Simulation summary

ZrNiRhGa [I-4m2, No. 119] by r2SCAN -> avg. Bader charge (Zr) 1.59 e, avg. Bader charge (Ni) -0.49 e, avg. Bader charge (Rh) -1.10 e, avg. Bader charge (Ga) 0.00 e
La3ScZn4 [P4/mmm, No. 123] by r2SCAN -> spectral position of the reflectivity minimum 550 nm, reflectance at the dip 58 %
antiperovskite Mg3BiN by r2SCAN -> square root of the per-axis mean-square displacement (MSD) of Mg at 298 K 0.093 Å, square root of the per-axis mean-square displacement (MSD) of Bi at 298 K 0.076 Å, square root of the per-axis mean-square displacement (MSD) of N at 298 K 0.078 Å
ScCrO2Br2 [Pmm2, No. 25] by HSE06 -> maximum absolute site-projected moment within Cr spheres 2.53 μ_B